Calculated properties

crystal; space group; functional; result
Sr5Au4Sn; P4/mmm; r2SCAN; "field gradient Vzz (Sn) -20.5 ×10²¹ V/m²; field gradient's asymmetry (Sn) 0.00"
Na2Ba4Tc2O11; Amm2; r2SCAN; "field gradient Vzz (Ba) 7.39 ×10²¹ V/m²; field gradient's asymmetry (Ba) 0.76; quadrupole coupling size (Ba) 42.1 MHz; highest NQR line (Ba) 23.0 MHz"
Y2ScPt9; P4/mmm; r2SCAN; "field gradient Vzz (Y) 0.14 ×10²¹ V/m²; field gradient's asymmetry (Y) 0.00; field gradient Vzz (Sc) -0.33 ×10²¹ V/m²; field gradient's asymmetry (Sc) 0.00; quadrupole coupling size (Sc) 1.78 MHz; highest NQR line (Sc) 0.381 MHz"
zirconium diarsenide; P4/nmm; r2SCAN; "field gradient Vzz (Zr) 0.38 ×10²¹ V/m²; field gradient's asymmetry (Zr) 0.00; quadrupole coupling size (Zr) 1.63 MHz; highest NQR line (Zr) 0.489 MHz"
C2S; P2_1/c; r2SCAN; "field gradient Vzz (Si) 1.29 ×10²¹ V/m²; field gradient's asymmetry (Si) 0.49"
Li2AcAlO4; I-42m; r2SCAN; "field gradient Vzz (Li) 0.35 ×10²¹ V/m²; field gradient's asymmetry (Li) 0.00; quadrupole coupling size (Li) 0.342 MHz; highest NQR line (Li) 0.171 MHz; field gradient Vzz (Al) -0.141 ×10²¹ V/m²; field gradient's asymmetry (Al) 0.00"
LiCa2BiSe4; P2/m; r2SCAN+rVV10; "field gradient Vzz (Li) 0.014 ×10²¹ V/m²; field gradient's asymmetry (Li) 0.37; quadrupole coupling size (Li) 0.014 MHz; highest NQR line (Li) 0.007 MHz; field gradient Vzz (Bi) -18.4 ×10²¹ V/m²; field gradient's asymmetry (Bi) 0.20"
NH6AsO4; I-42d; r2SCAN; "field gradient Vzz (N) -0.14 ×10²¹ V/m²; field gradient's asymmetry (N) 0.00; quadrupole coupling size (N) 0.069 MHz; highest NQR line (N) 0.052 MHz; field gradient Vzz (As) 1.76 ×10²¹ V/m²; field gradient's asymmetry (As) 0.00"